DFT results

Task: estimate the r2SCAN+rVV10 result for VMoS2Se2 in P-6m2.
Answer: magnetic moment per atom 0.2 Bohr magnetons per atom